Computed values

1. Zr$_2$HfSe$_4$ (space group P1): PET-MAD-S 1.6 (machine-learned potential) energy of mixing from Zr3Se4 and Hf3Se4 in the C2/m structure -2.918 meV/atom
2. Ti2MnPt (space group P4/mmm): r2SCAN meta-GGA electron phonon coupling lambda 0.51, three lowest branches share of lambda 60 %, superconducting temperature 1.1 K, superconducting temperature anisotropic 1.3 K, superconducting temperature by McMillan's formula 1.3 K, superconducting temperature by Allen and Dynes formula 1.3 K
3. MnNi5As (space group P4/mmm): r2SCAN meta-GGA magnetic moment 0.71 μB/atom
4. PuRhRbS$_3$ (space group P2$_1$/m): r²SCAN+rVV10 electrons per atom (filled shells, Rb 4p) 6.0, band centre from the Fermi level (filled shells, Rb 4p) -11.32 eV, electrons per atom (filled shells, Rh 4d) 8.1, band centre from the Fermi level (filled shells, Rh 4d) -2.86 eV, electrons per atom (filled shells, Pu 6d) 2.3, electrons per atom (filled shells, Pu 5f) 5.2